Simulation summary

Pb$_{4}$Zr$_{2}$Sb$_{2}$O$_{13}$ (space group #44) by r2SCAN → c-axis hole effective mass 1.1 mₑ, a-axis hole effective mass 1.6 mₑ, m*$_{h}$,b 1.8 mₑ
Ce$_{3}$NdPm$_{2}$N$_{6}$ (space group #12) by r2SCAN → nearest-neighbour bond length d(Ce–N) 2.50 angstrom, nearest-neighbour bond length d(Pm–N) 2.57 angstrom, nearest-neighbour bond length d(Nd–N) 2.59 angstrom
LiV$_{2}$O$_{5}$ (space group #36) by r²SCAN+U → shear modulus of elasticity 22 GPa, Young's modulus E 61 GPa
Y$_{4}$IrAl$_{3}$ (space group #25) by r2SCAN (remark: metallic, and in good metals electrons carry most of the heat) → Pugh's ratio B/G 2.18, longitudinal acoustic velocity 4.56 km/s, shear wave velocity 2.43 km/s, average sound velocity 2.72 km/s, Debye temperature (Θ$_{D}$) 281 K, minimal lattice thermal conductivity (k$_{min}$) 0.63 W/m-K
ScPd$_{2}$Sn$_{0.25}$Al$_{0.75}$ (space group #225), random mixed crystal by r2SCAN → average Pd–Sn nearest-neighbor distance 2.85 angstrom, average Pd–Al nearest-neighbor distance 2.74 angstrom
K$_{2}$SnBr$_{6}$ (space group #14) by r2SCAN → net magnetization 0.00 μ_B/atom
Mn3CoPd12 (space group P4/mmm) by r²SCAN+SOC → Co orbital moment for magnetization along the c axis 0.097 Bohr magnetons
defect chalcopyrite CdAl$_{2}$Te$_{4}$ by PBEsol, with the gap widened to HSE06's → electronic dielectric constant with a scissor shift to the HSE06 band gap 7.0, static dielectric constant with the band gap corrected to the HSE06 value 9.7
AgMn$_{2}$Te$_{4}$ (space group #227) by r²SCAN+rVV10 → Drude plasma frequency 2.82 eV, rms band velocity at the Fermi level 4.35 ×10⁵ m/s, resistivity–mean free path product (ρλ) 28.9 ×10⁻¹⁶ Ω m², transport spin polarization P$_{t}$ 87 %
TiRu$_{3}$O$_{8}$ (space group #71) by r2SCAN → logarithmic volume derivative of the magnetic moment 1.06, bulk modulus 255 GPa
Y$_{3}$Sc$_{3}$IrGe$_{2}$ (space group #38) by r2SCAN → net magnetization 0.00 μ_B/atom
NiMn$_{3}$Cl$_{8}$ (space group #21) by r²SCAN+U → separation of the two highest valence bands in the VBM spin channel 0.00 eV